[r2SCAN+rVV10] orthorhombic Rb2PdC2 in Pnnm, no. 58: total spin moment per formula unit = 0.00 μB
[r2SCAN meta-GGA] LaRuSi3 in I4mm: total spin moment per formula unit = 0.00 μB
[rev-vdW-DF2] tetragonal Ta7PdTe in P4/nmm, no. 129: total spin moment per formula unit = 0.00 μB
[r2SCAN meta-GGA] V3Mn6C in I4/mmm: total spin moment per formula unit = 0.00 μB
[DFT-LDA] rhombohedral MnNiSe3 in R-3, no. 148 (remark: not the ground state): total spin moment per formula unit = 2.11 μB
[r2SCAN meta-GGA] Ca2(O2)F2 in C2/m: total spin moment per formula unit = 0.00 μB
[r2SCAN meta-GGA] rhombohedral Tl2Zn3Mo6O16 in R-3m, no. 166: total spin moment per formula unit = 0.00 μB
[r2SCAN meta-GGA] monoclinic ScZr23N32 in Pm, no. 6: total spin moment per formula unit = 0.00 μB
[r2SCAN+rVV10] cubic Li4CdIn3 in Im-3m, no. 229: total spin moment per formula unit = 0.00 μB
[r2SCAN meta-GGA] CaLa2Y in R3m: total spin moment per formula unit = 0.00 μB
[DFT (PBE)] RbVF6 in Fm-3m: total spin moment per formula unit = 0.00 μB
[BEEF-vdW] Ir3Co in R-3m: total spin moment per formula unit = 1.67 μB